TaCo3In2 (space group P4/mmm)
functional: DFT-r2SCAN
energy above the hull (EAH): 89 meV atom⁻¹
E_coh: 4.50 eV per atom
density of states at the Fermi level: 0.33 per eV per atom
γ_band: 4.68 mJ/(mol K²)
mass per unit volume: 10.92 g cm⁻³
energy of formation including the spin-orbit interaction: -0.013 eV per atom

La3Se4 (space group I-43d)
functional: r2SCAN, quasi-harmonic to first order, at constant pressure, with the electrons' part, if any
CP (r²SCAN, T = 300 K): 179.2 J/(mol K)

SrLaPt2 (space group Amm2)
functional: DFT-r2SCAN
energy above the hull (EAH): 34 meV atom⁻¹
E_coh: 5.35 eV per atom
density of states at the Fermi level: 0.54 per eV per atom
γ_band: 5.08 mJ/(mol K²)
mass per unit volume: 9.97 g cm⁻³
energy of formation including the spin-orbit interaction: -1.020 eV per atom

Y8Cu2S (space group C2/m)
functional: DFT-r2SCAN
energy above the hull (EAH): 44 meV atom⁻¹
E_coh: 4.44 eV per atom
density of states at the Fermi level: 0.74 per eV per atom
γ_band: 19.2 mJ/(mol K²)
mass per unit volume: 4.78 g cm⁻³

Pt3CuAs8 (space group R-3)
functional: DFT-r2SCAN
energy above the hull (EAH): 53 meV atom⁻¹
E_coh: 4.05 eV per atom
density of states at the Fermi level: 0.31 per eV per atom
γ_band: 8.9 mJ/(mol K²)
mass per unit volume: 9.58 g cm⁻³
energy of formation including the spin-orbit interaction: -0.389 eV per atom

ordered In0.2Ga0.8 (space group I4/mmm)
functional: DFT-r2SCAN
energy above the hull (EAH): 51 meV atom⁻¹
E_coh: 2.70 eV per atom
density of states at the Fermi level: 0.34 per eV per atom
γ_band: 0.81 mJ/(mol K²)
mass per unit volume: 6.41 g cm⁻³

Sr2Co5B4 (space group Fmmm)
functional: DFT-r2SCAN
energy above the hull (EAH): 112 meV atom⁻¹
E_coh: 4.87 eV per atom
density of states at the Fermi level: 0.45 per eV per atom
γ_band: 11.7 mJ/(mol K²)
mass per unit volume: 6.48 g cm⁻³

MnNi9Ga2 (space group P4/mmm)
functional: DFT-r2SCAN
energy above the hull (EAH): 6 meV atom⁻¹
E_coh: 4.48 eV per atom
density of states at the Fermi level: 0.57 per eV per atom
γ_band: 16.1 mJ/(mol K²)
mass per unit volume: 9.00 g cm⁻³

WCrSi4 (space group C2/m)
functional: DFT-r2SCAN
energy above the hull (EAH): 27 meV atom⁻¹
E_coh: 5.28 eV per atom
density of states at the Fermi level: 0.08 per eV per atom
γ_band: 1.08 mJ/(mol K²)
mass per unit volume: 7.66 g cm⁻³
energy of formation including the spin-orbit interaction: -0.251 eV per atom

La5YAg4 (space group P4/mmm)
functional: DFT-r2SCAN
energy above the hull (EAH): 27 meV atom⁻¹
E_coh: 3.72 eV per atom
density of states at the Fermi level: 0.92 per eV per atom
γ_band: 21.7 mJ/(mol K²)
mass per unit volume: 6.84 g cm⁻³

YScNi2 (space group Fm-3m)
functional: DFT-r2SCAN
energy above the hull (EAH): 65 meV atom⁻¹
E_coh: 4.72 eV per atom
density of states at the Fermi level: 0.66 per eV per atom
γ_band: 6.24 mJ/(mol K²)
mass per unit volume: 6.01 g cm⁻³

Hf4AlGeN2 (space group P-6m2)
functional: DFT-r2SCAN
energy above the hull (EAH): 114 meV atom⁻¹
E_coh: 6.49 eV per atom
density of states at the Fermi level: 0.33 per eV per atom
γ_band: 6.24 mJ/(mol K²)
mass per unit volume: 11.36 g cm⁻³
energy of formation including the spin-orbit interaction: -1.178 eV per atom

Pt2O3F2 (space group P-1)
functional: DFT-r2SCAN
energy above the hull (EAH): 79 meV atom⁻¹
E_coh: 3.93 eV per atom
density of states at the Fermi level: 0.30 per eV per atom
γ_band: 4.97 mJ/(mol K²)
mass per unit volume: 10 g cm⁻³
energy of formation including the spin-orbit interaction: -0.864 eV per atom

BaLaAuSi3 (space group Fmmm)
functional: DFT-r2SCAN
energy above the hull (EAH): 32 meV atom⁻¹
E_coh: 4.65 eV per atom
density of states at the Fermi level: 0.53 per eV per atom
γ_band: 7.50 mJ/(mol K²)
mass per unit volume: 6.39 g cm⁻³
energy of formation including the spin-orbit interaction: -0.762 eV per atom

HfTi2Ni2Pd2As4 (space group Pm)
functional: DFT-r2SCAN
energy above the hull (EAH): 16 meV atom⁻¹
E_coh: 4.84 eV per atom
density of states at the Fermi level: 0.16 per eV per atom
γ_band: 4.3 mJ/(mol K²)
mass per unit volume: 8.57 g cm⁻³
energy of formation including the spin-orbit interaction: -0.775 eV per atom

Co3Ni2 (space group P4/mmm), under biaxial strain of +2.25% in the (110) plane
functional: PBEsol+DMFT
γ: 95.60 mJ/(mol K²)

V5O6(BO3) (space group Cmc21)
functional: harmonic phonons (r2SCAN+U, with PBEsol+U's Born charges)
phonon entropy at 298 K calculated with r²SCAN+U: 246 J/(mol K)
CV at 298 K (harmonic, r²SCAN+U): 262 J/(mol K)
minimum phonon frequency over cell-doubling q-points calculated with r2SCAN+U (negative values indicate imaginary modes): 60 cm⁻¹
first phononic bandgap edge ratio f_upper/f_lower from r2SCAN+U (1 when there is no gap): 1.01
highest zone-centre mode frequency from r²SCAN+U, neglecting LO–TO splitting: 1352 cm⁻¹
largest imaginary phonon frequency (r2SCAN+U, reported as negative, 0 if none): 0 cm⁻¹

RuPtCoNi2Al3 (space group R3m), SL with (m, n) = (1, 1)
functional: PBEsol+DMFT
γ: 74.472 mJ/(mol K²)

Ti2ZnAl3 (space group Cmmm)
functional: DFT-r2SCAN
energy above the hull (EAH): 0.0 meV atom⁻¹
E_coh: 4.03 eV per atom
density of states at the Fermi level: 0.48 per eV per atom
γ_band: 6.72 mJ/(mol K²)
mass per unit volume: 4.33 g cm⁻³

NbVTe2Cl6O2F8 (space group Pm), temperature: 300
functional: self-consistent phonons (a learned potential corrected by r2SCAN+rVV10, on DFT's structure as the potential relaxed it when warm)
SCPH phonon entropy Sph(300 K) from an ML potential with an r²SCAN correction: 572 J/(mol K)
σ^A (300 K, SCPH, r2SCAN-corrected MLIP, no zero-point motion): 0.26

Cr2RhPt (space group I-4m2)
functional: DFT-r2SCAN
energy above the hull (EAH): 112 meV atom⁻¹
E_coh: 4.73 eV per atom
density of states at the Fermi level: 1.03 per eV per atom
γ_band: 9.72 mJ/(mol K²)
mass per unit volume: 11.88 g cm⁻³
energy of formation including the spin-orbit interaction: -0.201 eV per atom

AgTcF6 (space group R-3)
functional: DFT-r2SCAN
energy above the hull (EAH): 0.0 meV atom⁻¹
E_coh: 3.88 eV per atom
density of states at the Fermi level: 0.56 per eV per atom
γ_band: 10.64 mJ/(mol K²)
mass per unit volume: 4.63 g cm⁻³

MgTi3N4 (space group Cmmm)
functional: r2SCAN+DMFT at 600 K with a fixed double counting
percentage of magnetic-ion-derived states at the poorer edge of the DMFT gap Eg, reported as 0 if Eg is zero or set by a wide band: 0.00 %
electronic heat capacity coefficient by DMFT: 6.4 mJ/(mol K²)

tetragonal BaNi2As2 (space group I4/mmm)
functional: DFT-r2SCAN
energy above the hull (EAH): 0.0 meV atom⁻¹
E_coh: 4.16 eV per atom
density of states at the Fermi level: 0.70 per eV per atom
γ_band: 8.20 mJ/(mol K²)
mass per unit volume: 6.68 g cm⁻³

Hf8Al (space group I4/mmm)
functional: DFT-r2SCAN
energy above the hull (EAH): 49 meV atom⁻¹
E_coh: 6.12 eV per atom
density of states at the Fermi level: 0.83 per eV per atom
γ_band: 17.64 mJ/(mol K²)
mass per unit volume: 12.48 g cm⁻³
energy of formation including the spin-orbit interaction: -0.067 eV per atom

HgSnS (space group P21/m)
functional: r2SCAN+rVV10
CV,m at 50 K: 41.7 J/(mol K)
CV,m at 100 K: 58.5 J/(mol K)
CV,m at 200 K: 69.3 J/(mol K)
CV,m at 298 K: 72.3 J/(mol K)
CV,m at 600 K: 74.1 J/(mol K)
CV,m at 1000 K: 74.7 J/(mol K)

CrP2(100) surface (space group C2/m), 14.1 Å thick layer
functional: PBEsol+DMFT
γ: 3.120 mJ/(mol K²)

KInP2O7 (space group P21/c)
functional: DFT-r2SCAN
CV,m at 50 K: 41 J/(mol K)
CV,m at 100 K: 88 J/(mol K)
CV,m at 200 K: 147 J/(mol K)
CV,m at 298 K: 184 J/(mol K)
CV,m at 600 K: 238 J/(mol K)
CV,m at 1000 K: 260 J/(mol K)

Cr2Pt9In (space group P4/mmm)
functional: DFT-r2SCAN
energy above the hull (EAH): 0.0 meV atom⁻¹
E_coh: 5.41 eV per atom
density of states at the Fermi level: 0.92 per eV per atom
γ_band: 26.2 mJ/(mol K²)
mass per unit volume: 17.88 g cm⁻³
energy of formation including the spin-orbit interaction: -0.347 eV per atom

LiNd3CuHf(SO4)4(TeO3)4 (space group P1)
functional: harmonic phonons (r2SCAN+U, with PBEsol+U's Born charges)
first phononic bandgap edge ratio f_upper/f_lower from r2SCAN+U (1 when there is no gap): 1.02
vibrational zero-point energy at the r2SCAN+U level: 79.3 meV atom⁻¹
phonon entropy at 298 K calculated with r²SCAN+U: 840 J/(mol K)
CV at 298 K (harmonic, r²SCAN+U): 739 J/(mol K)

Hf2ZnSi (space group P21/m)
functional: DFT-r2SCAN
energy above the hull (EAH): 39 meV atom⁻¹
E_coh: 5.31 eV per atom
density of states at the Fermi level: 0.50 per eV per atom
γ_band: 4.72 mJ/(mol K²)
mass per unit volume: 10.61 g cm⁻³
energy of formation including the spin-orbit interaction: -0.596 eV per atom

B29Ca17O41N13 glass
functional: r2SCAN+rVV10
remark: a learned potential made the glass
vibrational entropy at 300 K: 1.82 k_B per atom
ZPE: 108 meV atom⁻¹